- LaSiP$_{3}$ (P2$_{1}$/c, no. 14), lanthanum vacancy (V$_{La}$), in the growth environment that most promotes this defect: r²SCAN with HSE06 band edges formation energy with Fermi level in mid gap 3.27 eV
- CaMg(AsO$_{4}$)F (C2/c, no. 15), substitutional chlorine on the oxygen site (Cl$_{O}$), 8f position, fractional coordinates 0.18, 0.44, 0.92, synthesis conditions most favouring the defect: r²SCAN with HSE06 band edges formation energy with Fermi level in mid gap 1.65 eV